Computed values

AuAlSe2 (P21/m) by r²SCAN+rVV10 → avg. Bader vol. (Au) 24.2 Å^3, avg. Bader vol. (Al) 6.2 Å^3, avg. Bader vol. (Se) 34.3 Å^3
Li6MnFe2O6 (C2/m) by r²SCAN+U → average volume per atom 9.0 Å³ per atom
BaAgAuSiTe4 (C2), n-type carriers by HSE06 with spin–orbit coupling → maximum power factor divided by relaxation time at 900 K with a Seebeck coefficient magnitude of at least 100 μV/K 15 ×10¹⁰ W/(m K² s)
CsNbO3 (P21/c), at 300 K by r2SCAN meta-GGA → cubic anharmonic force as a percentage of the harmonic force at classical thermal displacements 15, % of heat-carrying phonon scattering from 4ph processes 9, tunnelling contribution as a percentage of thermal conductivity 29
CuMnCrSe4 (Imma) by r2SCAN meta-GGA → modulus of elasticity in shear 30.1 GPa, elastic modulus (E) 79.7 GPa, Poisson coefficient 0.32, crystal density 5.74 g/cc, bulk modulus 75.6 GPa, universal anisotropy index A^U 0.06
LaAu2(SO4)4 (C2/m) by r2SCAN meta-GGA → energy above the ground-state hull 3 meV per atom, cohesion energy 4.41 eV atom⁻¹, crystal density 4.46 g/cc, ΔHf (incl. SOC) -1.458 eV atom⁻¹
MgMoN2 (P63/mmc), Mg on Mo's site by r²SCAN with HSE06 band edges → (-1/-2) defect level above the top of the valence band 0.33 eV, (-1/-2) defect level below the bottom of the conduction band 0.92 eV
V6GaSn (Pm-3), (100) surface by RPBE → Ead of N using RPBE -2.32 eV